Simulation summary

Formula  Symmetry  Case  Functional  Remark  Result
tetragonal BiInPd2Zr2  #122  CB electrons  r2SCAN+SOC  The undoped crystal's own electrons and holes change the coefficient by 10 μV/K or more up to 10¹⁹ per cm³ at 600 K and up to 10²⁰ at 900 K, and the second set's often at heavier doping and lower temperature too. Those values hang on the gap, and on giving electrons and holes the same relaxation time. HSE06 gives these bands a gap of 0.56 eV  highest power factor over relaxation time (300 K) 14 ×10¹⁰ W/(m K² s); highest power factor over relaxation time (600 K) 32 ×10¹⁰ W/(m K² s); highest power factor over relaxation time (900 K) 51 ×10¹⁰ W/(m K² s)
hexagonal AuTbGe  #186  p-type carriers  r2SCAN+SOC  The undoped crystal's own electrons and holes change the coefficient by 10 μV/K or more up to 10²⁰ per cm³ at 300 K, up to 10²⁰ at 600 K and up to 10²⁰ at 900 K, and the second set's often at heavier doping and lower temperature too. Those values, of which some even have their sign reversed, hang on the overlap, and on giving electrons and holes the same relaxation time. r2SCAN can close a real gap. In the DFT code and without spin-orbit coupling, HSE06 gives these bands no gap  highest power factor over relaxation time (300 K) 1.4 ×10¹⁰ W/(m K² s); highest power factor over relaxation time (600 K) 5.9 ×10¹⁰ W/(m K² s); highest power factor over relaxation time (900 K) 13 ×10¹⁰ W/(m K² s)
orthorhombic In4S3  #58  p-type carriers  r2SCAN+SOC  The undoped crystal's own electrons and holes change the coefficient by 10 μV/K or more up to 10¹⁸ per cm³ at 900 K, and the second set's often at heavier doping and lower temperature too. Those values hang on the gap, and on giving electrons and holes the same relaxation time. r2SCAN usually makes a gap too narrow. HSE06 gives these bands a gap of 1.03 eV  highest power factor over relaxation time (300 K) 4.5 ×10¹⁰ W/(m K² s); highest power factor over relaxation time (600 K) 12 ×10¹⁰ W/(m K² s); highest power factor over relaxation time (900 K) 18 ×10¹⁰ W/(m K² s)
CdGa4As4Se  R3m  holes  HSE06+SOC  -  highest power factor over relaxation time (with a coefficient of at least 100 microvolt per K, 300 K) 2.8 ×10¹⁰ W/(m K² s)
tetragonal Ta2NdCsO7  #123  CB electrons  r2SCAN+SOC  -  highest power factor over relaxation time (300 K) 5.2 ×10¹⁰ W/(m K² s); highest power factor over relaxation time (600 K) 12 ×10¹⁰ W/(m K² s); highest power factor over relaxation time (900 K) 22 ×10¹⁰ W/(m K² s)
trigonal Be2NaRb3F8  #164  p-type carriers  HSE06+SOC  The holes are so heavy that they may hop rather than move in bands, which the calculation assumes  highest power factor over relaxation time (300 K) 7.3 ×10¹⁰ W/(m K² s); highest power factor over relaxation time (600 K) 7.0 ×10¹⁰ W/(m K² s); highest power factor over relaxation time (900 K) 6.6 ×10¹⁰ W/(m K² s)
cubic PbCa3  #221  CB electrons  HSE06+SOC  -  highest power factor over relaxation time (300 K) 3.7 ×10¹⁰ W/(m K² s); highest power factor over relaxation time (600 K) 13 ×10¹⁰ W/(m K² s); highest power factor over relaxation time (900 K) 26 ×10¹⁰ W/(m K² s)
monoclinic Tl2Se3  #15  CB electrons  r2SCAN+SOC  The undoped crystal's own electrons and holes change the coefficient by 10 μV/K or more up to 10¹⁸ per cm³ at 900 K, and the second set's often at heavier doping and lower temperature too. Those values hang on the gap, and on giving electrons and holes the same relaxation time. r2SCAN usually makes a gap too narrow. HSE06 gives these bands a gap of 0.97 eV  highest power factor over relaxation time (300 K) 12 ×10¹⁰ W/(m K² s); highest power factor over relaxation time (600 K) 37 ×10¹⁰ W/(m K² s); highest power factor over relaxation time (900 K) 62 ×10¹⁰ W/(m K² s)
monoclinic Al4SiO8  #12  CB electrons  r2SCAN+SOC  -  highest power factor over relaxation time (300 K) 2.7 ×10¹⁰ W/(m K² s); highest power factor over relaxation time (600 K) 7.5 ×10¹⁰ W/(m K² s); highest power factor over relaxation time (900 K) 13 ×10¹⁰ W/(m K² s)
rhombohedral SnGe3Te4  #160  p-type carriers  r2SCAN+SOC  The undoped crystal's own electrons and holes change the coefficient by 10 μV/K or more up to 10¹⁸ per cm³ at 300 K, up to 10¹⁹ at 600 K and up to 10¹⁹ at 900 K, and the second set's often at heavier doping and lower temperature too. Those values hang on the gap, and on giving electrons and holes the same relaxation time. r2SCAN usually makes a gap too narrow. HSE06 gives these bands a gap of 0.17 eV  highest power factor over relaxation time (300 K) 14 ×10¹⁰ W/(m K² s); highest power factor over relaxation time (600 K) 41 ×10¹⁰ W/(m K² s); highest power factor over relaxation time (900 K) 64 ×10¹⁰ W/(m K² s)
tetragonal SnCdTl2Te4  #121  p-type carriers  r2SCAN+SOC  The undoped crystal's own electrons and holes change the coefficient by 10 μV/K or more up to 10¹⁸ per cm³ at 600 K and up to 10¹⁹ at 900 K, and the second set's often at heavier doping and lower temperature too. Those values, of which some even have their sign reversed, hang on the gap, and on giving electrons and holes the same relaxation time. r2SCAN usually makes a gap too narrow. HSE06 gives these bands a gap of 0.68 eV  highest power factor over relaxation time (300 K) 3.4 ×10¹⁰ W/(m K² s); highest power factor over relaxation time (600 K) 9.1 ×10¹⁰ W/(m K² s); highest power factor over relaxation time (900 K) 17 ×10¹⁰ W/(m K² s)
trigonal Sn2Bi2Te5  #164  p-type carriers  r2SCAN+SOC  The undoped crystal's own electrons and holes change the coefficient by 10 μV/K or more up to 10¹⁹ per cm³ at 300 K, up to 10²⁰ at 600 K and up to 10²⁰ at 900 K, and the second set's often at heavier doping and lower temperature too. Those values hang on the overlap, and on giving electrons and holes the same relaxation time. r2SCAN can close a real gap. HSE06 gives these bands no gap  highest power factor over relaxation time (300 K) 28 ×10¹⁰ W/(m K² s); highest power factor over relaxation time (600 K) 49 ×10¹⁰ W/(m K² s)
monoclinic Bi3AsSe3  #11  CB electrons  r2SCAN+SOC  The undoped crystal's own electrons and holes change the coefficient by 10 μV/K or more up to 10¹⁹ per cm³ at 300 K, up to 10¹⁹ at 600 K and up to 10²⁰ at 900 K, and the second set's often at heavier doping and lower temperature too. Those values hang on the gap, and on giving electrons and holes the same relaxation time. r2SCAN usually makes a gap too narrow. HSE06 gives these bands a gap of 0.04 eV  highest power factor over relaxation time (with a coefficient of at least 100 microvolt per K, 300 K) 9.1 ×10¹⁰ W/(m K² s); highest power factor over relaxation time (with a coefficient of at least 100 microvolt per K, 600 K) 28 ×10¹⁰ W/(m K² s)
GaRhF6  R-3  electrons  HSE06+SOC  -  highest power factor over relaxation time (300 K) 18 ×10¹⁰ W/(m K² s); highest power factor over relaxation time (600 K) 36 ×10¹⁰ W/(m K² s); highest power factor over relaxation time (900 K) 43 ×10¹⁰ W/(m K² s)
BaSr2As4  Fdd2  electrons  r2SCAN+SOC  The undoped crystal's own electrons and holes change the coefficient by 10 μV/K or more up to 10¹⁹ per cm³ at 900 K, and the second set's often at heavier doping and lower temperature too. Those values hang on the gap, and on giving electrons and holes the same relaxation time. r2SCAN usually makes a gap too narrow. HSE06 gives these bands a gap of 1.11 eV  highest power factor over relaxation time (300 K) 5.7 ×10¹⁰ W/(m K² s); highest power factor over relaxation time (600 K) 16 ×10¹⁰ W/(m K² s); highest power factor over relaxation time (900 K) 28 ×10¹⁰ W/(m K² s)
rhombohedral KBrF6  #166  CB electrons  HSE06+SOC  -  highest power factor over relaxation time (300 K) 17 ×10¹⁰ W/(m K² s); highest power factor over relaxation time (600 K) 20 ×10¹⁰ W/(m K² s); highest power factor over relaxation time (900 K) 19 ×10¹⁰ W/(m K² s)
Ca5Te4Se  Immm  holes  r2SCAN+SOC  -  highest power factor over relaxation time (with a coefficient of at least 100 microvolt per K, 300 K) 4.2 ×10¹⁰ W/(m K² s)
B-Nb2O5  #15  CB electrons  HSE06+SOC  -  highest power factor over relaxation time (300 K) 14 ×10¹⁰ W/(m K² s); highest power factor over relaxation time (600 K) 37 ×10¹⁰ W/(m K² s); highest power factor over relaxation time (900 K) 52 ×10¹⁰ W/(m K² s)
RuGa2  Fddd  holes  HSE06+SOC  -  highest power factor over relaxation time (300 K) 3.5 ×10¹⁰ W/(m K² s); highest power factor over relaxation time (600 K) 12 ×10¹⁰ W/(m K² s); highest power factor over relaxation time (900 K) 33 ×10¹⁰ W/(m K² s)
tetragonal SrHCl  #129  p-type carriers  r2SCAN+SOC  The holes are so heavy that they may hop rather than move in bands, which the calculation assumes  highest power factor over relaxation time (300 K) 13 ×10¹⁰ W/(m K² s); highest power factor over relaxation time (600 K) 20 ×10¹⁰ W/(m K² s); highest power factor over relaxation time (900 K) 24 ×10¹⁰ W/(m K² s)
monoclinic ZnSr2SbN  #11  p-type carriers  HSE06+SOC  -  highest power factor over relaxation time (with a coefficient of at least 100 microvolt per K, 300 K) 5.6 ×10¹⁰ W/(m K² s)
monoclinic TiZrPb2O6  #8  p-type carriers  HSE06+SOC  -  highest power factor over relaxation time (300 K) 10 ×10¹⁰ W/(m K² s); highest power factor over relaxation time (600 K) 31 ×10¹⁰ W/(m K² s); highest power factor over relaxation time (900 K) 52 ×10¹⁰ W/(m K² s)
tetragonal Bi2PrO4Br  #123  p-type carriers  DFT-HSE06  -  highest power factor over relaxation time (with a coefficient of at least 100 microvolt per K, 300 K) 10 ×10¹⁰ W/(m K² s)
CdCl2-type CdBr2  R-3m  electrons  HSE06+SOC  -  highest power factor over relaxation time (with a coefficient of at least 100 microvolt per K, 900 K) 11 ×10¹⁰ W/(m K² s)
Pr2BiN  P4/nmm  electrons  r2SCAN+SOC  The undoped crystal's own electrons and holes change the coefficient by 10 μV/K or more up to 10²⁰ per cm³ at 300 K, up to 10²⁰ at 600 K and up to 10²¹ at 900 K, and the second set's often at heavier doping and lower temperature too. Those values, of which some even have their sign reversed, hang on the overlap, and on giving electrons and holes the same relaxation time. r2SCAN can close a real gap. In the DFT code and without spin-orbit coupling, HSE06 gives these bands no gap  highest power factor over relaxation time (300 K) 6.2 ×10¹⁰ W/(m K² s); highest power factor over relaxation time (600 K) 16 ×10¹⁰ W/(m K² s); highest power factor over relaxation time (900 K) 28 ×10¹⁰ W/(m K² s)
triclinic SiAsS  #2  CB electrons  HSE06+SOC  -  highest power factor over relaxation time (300 K) 9.3 ×10¹⁰ W/(m K² s); highest power factor over relaxation time (600 K) 23 ×10¹⁰ W/(m K² s); highest power factor over relaxation time (900 K) 43 ×10¹⁰ W/(m K² s)
monoclinic Bi2Ba4O  #11  p-type carriers  r2SCAN+SOC  The undoped crystal's own electrons and holes change the coefficient by 10 μV/K or more up to 10¹⁸ per cm³ at 600 K and up to 10¹⁹ at 900 K, and the second set's often at heavier doping and lower temperature too. Those values hang on the gap, and on giving electrons and holes the same relaxation time. r2SCAN usually makes a gap too narrow. HSE06 gives these bands a gap of 0.61 eV  highest power factor over relaxation time (300 K) 4.1 ×10¹⁰ W/(m K² s); highest power factor over relaxation time (600 K) 9.3 ×10¹⁰ W/(m K² s); highest power factor over relaxation time (900 K) 12 ×10¹⁰ W/(m K² s)
tetragonal Cd3Mg2Se5  #119  p-type carriers  HSE06+SOC  -  highest power factor over relaxation time (300 K) 5.9 ×10¹⁰ W/(m K² s); highest power factor over relaxation time (600 K) 17 ×10¹⁰ W/(m K² s); highest power factor over relaxation time (900 K) 32 ×10¹⁰ W/(m K² s)
ZnTe  -  CB electrons  HSE06+SOC  -  highest power factor over relaxation time (with a coefficient of at least 100 microvolt per K, 300 K) 1.4 ×10¹⁰ W/(m K² s)
monoclinic BaO2  #15  p-type carriers  r2SCAN+SOC  -  highest power factor over relaxation time (300 K) 30 ×10¹⁰ W/(m K² s); highest power factor over relaxation time (600 K) 58 ×10¹⁰ W/(m K² s); highest power factor over relaxation time (900 K) 72 ×10¹⁰ W/(m K² s)
orthorhombic CH3CsN2O  #19  CB electrons  HSE06+SOC  -  highest power factor over relaxation time (600 K) 10 ×10¹⁰ W/(m K² s); highest power factor over relaxation time (900 K) 18 ×10¹⁰ W/(m K² s)
orthorhombic CaGe3S4  #63  CB electrons  HSE06+SOC  -  highest power factor over relaxation time (with a coefficient of at least 100 microvolt per K, 300 K) 5.3 ×10¹⁰ W/(m K² s)